- YScO3 [Pnma]: r2SCAN thermal pressure coefficient along the a axis at 300 K 4.3 MPa/K, b-axis thermal pressure coefficient at 300 K 2.8 MPa/K, temperature derivative of thermal pressure in the c direction at 300 K 4.9 MPa/K